When weberite-type TaY$_3$O$_7$ [C222$_1$] is calculated with CHGNet 0.3.0 (machine-learned potential), the volume of the conventional unit cell is 604.8 Å³ and the number of atoms in the cell is 44.
When Cu$_3$MnGe [P4/nmm] is calculated with PBE, the volume of the conventional unit cell is 135.1 Å³, the number of atoms in the cell is 10 and the volume per atom is 13.51 Å³.
When RuPtGaGe [F-43m] is calculated with MS2, the unit cell volume is 226.8 Å³ and the number of formula units Z is 4.
When Pb$_3$MgTeS$_2$Se [P1] is calculated with r2SCAN, the conventional cell volume (16 atoms) is 444.0 Å³.
We ran r2SCAN on SnAg$_2$BeS$_4$ [I-4] and found that its volume of the conventional unit cell (Z = 2) is 339.3 Å³.
We ran PBE on ordered Sc$_{0.25}$Ga$_{0.25}$Al$_{0.5}$N [Pm] and found that its volume of the conventional unit cell is 95.04 Å³ and its number of atoms in the cell is 8.
We ran r2SCAN on AuPdZr [I4mm] and found that its unit cell volume (6 atoms) is 107.5 Å³.
We ran SevenNet-0 (machine-learned potential) on Li$_5$Ca [P6/mmm] and found that its unit cell volume is 142.8 Å³ and its number of atoms in the cell is 6.
We ran PBEsol on ScSrO$_3$ [Pm-3m] and found that its volume of the conventional unit cell is 68.11 Å³ and its number of formula units Z is 1.
We ran r2SCAN on VTi$_3$C$_2$ [R-3m] and found that its unit-cell volume (hexagonal axes, 36 atoms) is 451.7 Å³ and its volume per atom is 12.55 Å³.
When Ru$_4$BaSb$_{12}$ [Im-3] is calculated with r2SCAN, the unit cell volume is 824.8 Å³ and the number of atoms in the cell is 34.
When Heusler SnCo$_2$Ti is calculated with PBEsol, the unit cell volume is 216.5 Å³, the number of atoms in the cell is 16 and the volume per atom is 13.53 Å³.
When SnAgY$_2$ [Amm2] is calculated with r2SCAN, the unit cell volume (8 atoms) is 212.8 Å³.
When Hg$_3$SeTe$_2$ [Imm2] is calculated with PET-OMat-S (machine-learned potential), the unit cell volume is 417.9 Å³ and the number of formula units Z is 2.
We ran HSE06 on CuPdCd$_2$P$_2$ [P-6m2] and found that its volume of the unit cell is 105.7 Å³ and its number of formula units Z is 1.
When K6Pb2O5 [P-1] is calculated with r2SCAN, the cell volume (26 atoms) is 591.0 Å³ and the volume per atom is 22.73 Å³.
When TiCoKO$_4$ [C2] is calculated with r2SCAN+rVV10, the conventional cell volume (28 atoms) is 357.3 Å³.
When Cu$_2$Ta [I4/mmm] is calculated with PBEsol, the volume of the unit cell (6 atoms) is 80.92 Å³.
We ran PET-MAD-S 1.6+D3(BJ) (machine-learned potential) on GaTeCl [Pnnm] and found that its unit cell volume is 347.9 Å³, its number of atoms in the cell is 12 and its volume per atom is 28.99 Å³.
We ran HISS on In$_3$AuSr$_2$ [Cm] and found that its volume of the unit cell is 338.0 Å³ and its number of formula units Z is 2.
When ZnHg3Se4 [Amm2] is calculated with HISS, the cell volume V (16 atoms) is 456.9 Å³.
We ran r2SCAN on Ga2TeSe [R3m] and found that its conventional cell volume (hexagonal axes) is 344.4 Å³ and its number of formula units Z is 3.
When open-framework silicon (Si24) is calculated with revTPSS, the unit cell volume is 519.0 Å³, the number of atoms in the cell is 24 and the volume per atom is 21.63 Å³.
When GeZr$_2$SiO$_8$ [Imm2] is calculated with PBE, the volume of the conventional unit cell is 526.7 Å³, the number of formula units Z is 4 and the volume per atom is 10.97 Å³.